DFT results

formula  space group  method  result
RbZn2(BO3)Cl2  R32  DFT (r2SCAN)  unit-cell volume (hexagonal axes, 27 atoms) 586.2 Å³
Zr2AsN  P63/mmc  DFT (r2SCAN)  unit cell volume (8 atoms) 126.8 Å³
MgLu2TiO6 (magnesium lutetium titanium oxide)  R-3  r2SCAN+rVV10  volume of the unit cell (hexagonal axes, Z = 3) 337.8 Å³
Mn3Co20B6 (manganese cobalt boride)  Fm-3m  DFT (r2SCAN)  unit cell volume 1137 Å³; number of formula units Z 4
Cd3SSe2  Cc  MACE-MPA-0 (machine-learned potential)  cell volume V (Z = 4) 692.7 Å³
cubic inverse Heusler Mn2RhGa  -  DFT (r2SCAN)  cell volume 222.4 Å³; number of formula units Z 4
YGaO2 (yttrium gallium oxide)  Pmmn  DFT (r2SCAN)  volume of the unit cell (Z = 2) 142.0 Å³
intermetallic HfZrBi  Pnma  DFT-PBEsol  conventional cell volume 274.0 Å³; number of atoms in the cell 12
Mg3Cd2HgSe6  P3m1  hybrid DFT (HSE06)  unit cell volume (12 atoms) 333.0 Å³
Ru2Te3 (ruthenium telluride)  R-3  DFT-PBEsol  volume of the unit cell (hexagonal axes) 656.6 Å³; number of atoms in the cell 30
YZn2Al2  I4/mmm  DFT-PBEsol  cell volume V 178.4 Å³; number of formula units Z 2
SrLa2Nb2WO12  C2/c  DFT (r2SCAN)  unit-cell volume 1029 Å³; number of formula units Z 4
intermetallic Y3Tl2Zn  P-3m1  PET-OMAD-S (machine-learned potential)  volume of the conventional unit cell 148.2 Å³; number of atoms in the cell 6
Sc3GeS2  Immm  hybrid DFT (HSE06)  cell volume 224.6 Å³; number of formula units Z 2
CdTe (cadmium telluride)  -  PW91  unit cell volume (8 atoms) 286.1 Å³; volume per atom 35.77 Å³
Rb2CaMgF6 (rubidium calcium magnesium fluoride)  Fm-3m  HISS  cell volume V (Z = 4) 613.8 Å³